IrPtSi (space group Pnma)
functional: DFT-r2SCAN
volume of the unit cell: 179.3 Å³
number of atoms in the cell: 12
volume per atom: 14.94 Å³